{"compound": "Ti4N3", "space_group": "R-3m", "method": "DFT (r2SCAN)", "unit cell volume (hexagonal axes, Z = 3) [Å³]": 224.1, "volume per atom [Å³]": 10.67}
{"compound": "beta-AlNi", "method": "PET-MAD-S 1.6 (machine-learned potential)", "volume of the conventional unit cell (Z = 1) [Å³]": 23.47}
{"compound": "Ga2Al5InN8", "space_group": "Pm", "method": "BEEF-vdW", "unit-cell volume [Å³]": 185.1, "number of atoms in the cell": 16, "volume per atom [Å³]": 11.57}
{"compound": "ZrTi7N8", "space_group": "Fm-3m", "method": "DFT-PBEsol", "cell volume [Å³]": 616.3, "number of formula units Z": 4}
{"compound": "HfZr3S8", "space_group": "I-42m", "method": "DFT-PBE", "unit cell volume [Å³]": 501.1, "number of atoms in the cell": 24, "volume per atom [Å³]": 20.88}
{"compound": "HfSeTe", "space_group": "P-3m1", "method": "optB88-vdW", "unit-cell volume (Z = 2) [Å³]": 171.0, "volume per atom [Å³]": 28.50}
{"compound": "spinel MgSc2Se4", "space_group": "Fd-3m", "method": "r2SCAN+rVV10", "volume of the conventional unit cell (56 atoms) [Å³]": 1379}
{"compound": "PbPdF4", "space_group": "I4/mcm", "method": "hybrid DFT (HSE06)", "unit cell volume [Å³]": 382.3, "number of atoms in the cell": 24}